Computed values

When silver tantalate (AgTaO₃) [#12] (at 6 GPa) is calculated with DFT (r2SCAN), the longest distance from Ta to its first shell of neighbours is 2.193 Å and the change in volume is -5.293 %.